Simulation summary

Cd4BeSe5 (I-4); r²SCAN+rVV10 shifted to the HSE06 gap; computed onset above band gap 0.03 eV; onset of direct absorption at 10 per μm 3.22 eV; direct absorption at 589 nm 2.5 per μm; efficiency of an ideal solar cell 0.5 μm thick by direct absorption 22.1 %
triclinic HgCr2(P2O7)2 (P-1, triclinic); r²SCAN+U; sizes of spin moments (with spin-orbit coupling, Cr) 2.40 μB
rhombohedral Sb3AsTe3 (R3m, rhombohedral); r2SCAN; density 6.21 g/cm³; energy above competing phases 33 meV/atom; cohesive energy 2.53 eV/atom
cubic NiRhCuGe (F-43m, cubic); r2SCAN; permittivity at 633 nm (ε1) -3.2; permittivity at 633 nm (ε2) 12